Calculated properties

FeO8SnSr4 in P4/mmm | r2SCAN+U | spin polarisation of current 100 %
NpPS in Cm | r2SCAN | spin polarisation of current 13 %
Fr2Pu3S6 in C2/m | r2SCAN+rVV10 | spin polarisation of current 100 %
Sr3LaMn4O10 in Pm | r2SCAN+U | spin polarisation of current 13 %
Cl12FeRb4Te in P4/mmm | r2SCAN+U+rVV10 | spin polarisation of current 76 %
NbS5V in P21/m | r2SCAN+rVV10 | spin polarisation of current 9 %
K4LiPu3O8 in C2/m | r2SCAN+U | spin polarisation of current 100 %